Calculated properties

We ran r2SCAN+D3(BJ) on a free-standing 2D crystal of ordered GaTe₀.₅Se₀.₅ (space group P6₃mc) (N = 2 layers) and found that its cleavage energy is 0.27 J/m^2. When TlLuF₆ (space group R3̄) is calculated with DFT-r2SCAN, the electronic contribution to the dielectric constant is 2.32, the lowest Γ-point optical vibrational wavenumber is 93 1/cm and the wavenumber of the highest vibrational mode at the Brillouin zone center with TO–LO splitting is 567 1/cm.